Calculated properties

Calculations on valence-band holes in sodium palladium silicide NaPd₃Si₂ [Imm2] with r²SCAN + SOC (remark: The undoped crystal's own electrons and holes change the coefficient by 10 μV/K or more up to 10²¹ per cm³ at 300 K, up to 10²¹ at 600 K and up to 10²¹ at 900 K, and the second set's often at heavier doping and lower temperature too. Those values, of which some even have their sign reversed, hang on the overlap, and on giving electrons and holes the same relaxation time. HSE06 gives these bands no gap) yield a S (300 K, doping 1e+18 cm⁻³) of -9 μV K⁻¹, a S (300 K, doping 1e+19 cm⁻³) of -9 μV K⁻¹, a S (300 K, doping 1e+20 cm⁻³) of -9 μV K⁻¹ and a S (300 K, doping 1e+21 cm⁻³) of -8 μV K⁻¹.
Calculations on electrons in clinoenstatite (MgSiO3) [P21/c] with r²SCAN + SOC yield a S (300 K, doping 1e+18 cm⁻³) of -388 μV K⁻¹, a S (300 K, doping 1e+19 cm⁻³) of -198 μV K⁻¹ and a S (300 K, doping 1e+20 cm⁻³) of -61 μV K⁻¹.
Calculations on valence-band holes in SrHf(BO₃)₂ [R3̄] with HSE06 + SOC yield a S (300 K, doping 1e+18 cm⁻³) of 685 μV K⁻¹, a S (300 K, doping 1e+19 cm⁻³) of 487 μV K⁻¹, a S (300 K, doping 1e+20 cm⁻³) of 292 μV K⁻¹ and a S (300 K, doping 1e+21 cm⁻³) of 125 μV K⁻¹.
Calculations on CB electrons in Li₈N₂Se [I4₁md] with r²SCAN + SOC yield a S (300 K, doping 1e+18 cm⁻³) of -362 μV K⁻¹, a S (300 K, doping 1e+19 cm⁻³) of -176 μV K⁻¹ and a S (300 K, doping 1e+20 cm⁻³) of -52 μV K⁻¹.
Calculations on electrons in ScH3 [Fm-3m] with HSE06 + SOC yield a S (300 K, doping 1e+18 cm⁻³) of -8 μV K⁻¹, a S (300 K, doping 1e+19 cm⁻³) of -8 μV K⁻¹, a S (300 K, doping 1e+20 cm⁻³) of -8 μV K⁻¹ and a S (300 K, doping 1e+21 cm⁻³) of -11 μV K⁻¹.
Calculations on valence-band holes in Ca₂N₂F [C2/c] with r²SCAN + SOC (remark: The undoped crystal's own electrons and holes change the coefficient by 10 μV/K or more up to 10²¹ per cm³ at 300 K, up to 10²¹ at 600 K and up to 10²¹ at 900 K, and the second set's often at heavier doping and lower temperature too. Those values, of which some even have their sign reversed, hang on the overlap, and on giving electrons and holes the same relaxation time. r2SCAN can close a real gap. HSE06 gives these bands no gap) yield a S (300 K, doping 1e+18 cm⁻³) of -1 μV K⁻¹, a S (300 K, doping 1e+19 cm⁻³) of -1 μV K⁻¹, a S (300 K, doping 1e+20 cm⁻³) of -1 μV K⁻¹ and a S (300 K, doping 1e+21 cm⁻³) of -3 μV K⁻¹.
With r²SCAN + SOC, we obtain for valence-band holes in α-trigermanium tetranitride a S (300 K, doping 1e+18 cm⁻³) of 663 μV K⁻¹, a S (300 K, doping 1e+19 cm⁻³) of 465 μV K⁻¹, a S (300 K, doping 1e+20 cm⁻³) of 265 μV K⁻¹ and a S (300 K, doping 1e+21 cm⁻³) of 53 μV K⁻¹.
Calculations on CB electrons in 4H-stannic selenide with HSE06 + SOC yield a S (300 K, doping 1e+18 cm⁻³) of -448 μV K⁻¹, a S (300 K, doping 1e+19 cm⁻³) of -254 μV K⁻¹, a S (300 K, doping 1e+20 cm⁻³) of -94 μV K⁻¹ and a S (300 K, doping 1e+21 cm⁻³) of -26 μV K⁻¹.